{"formula": "LuScB2O6", "sg": "R-3", "xc": "DFT-HSE06", "formation energy from the elements [eV per atom]": -3.20}
{"formula": "Ba4AgCuO6", "sg": "Cmcm", "xc": "DFT-r2SCAN", "CBM effective mass [m_e]": 4.50}
{"formula": "NaTl2TiI6", "sg": "P1", "xc": "r2SCAN+U+rVV10", "Weiss temperature θ_W [K]": 0.88}
{"formula": "cubic Cr(110)/cubic IrP3(110) junction", "xc": "r2SCAN+rVV10", "shortest nearest-neighbor distance across the interface [Å]": 2.22, "interface dipole [eV]": 0.85}
{"formula": "Dy3AgGeS7", "sg": "P63", "case": "Dy on Ge's site, in the growth that favours it most", "xc": "r2SCAN with HSE06 band edges", "remark": "further charges may be stable", "ΔH_f (E_F = E_VBM + E_g/2) [eV]": 2.00}
{"formula": "Y2Co2Pd", "sg": "I4/mmm", "xc": "DFT-PBEsol", "compression modulus [GPa]": 102}
{"formula": "HfZr5N4", "sg": "C2/m", "xc": "DFT-r2SCAN", "L* (CIELAB colour)": 79, "CIELAB red-green coordinate a*": -2, "b* value": 7, "chroma C*": 7}
{"formula": "ordered AgInSe0.5S1.5", "sg": "C2", "xc": "HSE06+SOC", "thermopower of the undoped material at 900 K assuming DOS-proportional scattering [μV/K]": -756}
{"formula": "NbFeRuIr", "sg": "Pmmm", "xc": "DFT-r2SCAN", "unsigned on-site spin magnetic moment (Fe, w/ SOC) [μB]": 2.91}
{"formula": "ZnAl2Te4", "sg": "I-4", "xc": "r2SCAN+rVV10", "density [g/cm³]": 4.91, "decomposition energy (negative if stable) [meV/atom]": -24, "energy of cohesion [eV per atom]": 3.29, "observed": "density = 4.9 g/cm³"}
{"formula": "ordered Ga0.5Al0.5Sb", "sg": "I-42d", "case": "Mg_Ga, growth conditions giving the lowest defect formation energy", "xc": "r2SCAN+rVV10 with HSE06 band edges", "ΔH_f (E_F = E_VBM + E_g/2) [eV]": 0.18}
{"formula": "LaRhPO", "sg": "P4/nmm", "xc": "DFT-r2SCAN", "average volume per atom [Å3/atom]": 17.5}
{"formula": "Nb9Te2S3", "sg": "P2_1/m", "xc": "DFT-r2SCAN", "per-atom electron population of the occupied S(3p) states": 4.3, "S 3p-band center vs. E_F (occupied states) [eV]": -5.79}
{"formula": "monolayer SnS2 on Au(100)", "xc": "r2SCAN+rVV10", "unrelaxed work of adhesion [J/m^2]": 0.719, "sheet-to-surface distance [Å]": 2.396, "work function Φ of the contact [eV]": 5.162, "vacuum level shift on adding the 2D layer [eV]": -0.066}
{"formula": "LaSc2Ag", "sg": "P4/mmm", "xc": "DFT-r2SCAN", "mean Bader effective charge Q_B of La [e]": -0.18, "mean Bader effective charge Q_B of Sc [e]": 1.00, "mean Bader effective charge Q_B of Ag [e]": -1.83}
{"formula": "Sc3Au4Ga2", "sg": "C2/m", "xc": "DFT-r2SCAN", "Ga-site V_zz [×10²¹ V/m²]": 12.9, "EFG asymmetry parameter η at the Ga site": 0.14, "magnitude of C_Q(Ga) [MHz]": 53.3, "max. NQR freq. (Ga) [MHz]": 26.7}
{"formula": "Ca2ZnSn", "sg": "P4/mmm", "xc": "PET-OMat-S (machine-learned potential)", "compression modulus [GPa]": 34}
{"formula": "C12H10Cl3N2Sb", "sg": "P-1", "xc": "r2SCAN+rVV10", "per-atom electron population of the occupied N(2p) states": 3.5, "nitrogen 2p band centre (filled states only, valence band top at zero) [eV]": -5.09, "per-atom electron population of the occupied H(1s) states": 0.7, "hydrogen 1s band centre (filled states only, valence band top at zero) [eV]": -6.14, "per-atom electron population of the occupied C(2p) states": 2.7, "carbon 2p band centre (filled states only, valence band top at zero) [eV]": -5.17}
{"formula": "Sm(SO4)(OH)", "sg": "P2_1/c", "case": "temperature: 300 K", "xc": "DFT-r2SCAN", "phonon frequency at which cumulative κ_lat reaches 50% of the total [1/cm]": 54, "phonon frequency at which cumulative κ_lat reaches 90% of the total [1/cm]": 162}
{"formula": "IrNb3(PO4)6", "sg": "R3", "xc": "DFT-r2SCAN", "single-crystal elastic constant C15 [GPa]": 2.5}
{"formula": "P6422 TaSi2(0001) on Fd-3m SrPd2(111)", "xc": "r2SCAN+rVV10", "W_sep [J/m^2]": 2.53, "shortest nearest-neighbor distance across the interface [Å]": 2.40, "interfacial contact potential [eV]": 1.36}
{"formula": "V2MoGe6", "sg": "C222", "xc": "DFT-r2SCAN", "single-crystal elastic constant C11 [GPa]": 280, "single-crystal elastic constant C12 [GPa]": 57.6, "single-crystal elastic constant C13 [GPa]": 69.5, "single-crystal elastic constant C22 [GPa]": 291, "single-crystal elastic constant C23 [GPa]": 70.6, "single-crystal elastic constant C33 [GPa]": 352}
{"formula": "Ag2CuSb", "sg": "P4/mmm", "xc": "DFT-r2SCAN", "Ag 4d projected DOS at the Fermi level (states/eV per Ag atom)": 0.050, "Cu 3d projected DOS at the Fermi level (states/eV per Cu atom)": 0.098, "Sb 5s projected DOS at the Fermi level (states/eV per Sb atom)": 0.033, "Sb 5p projected DOS at the Fermi level (states/eV per Sb atom)": 0.54}
{"formula": "Ba12CaAg5", "sg": "Immm", "xc": "DFT-r2SCAN", "average volume per atom [Å3/atom]": 47.8}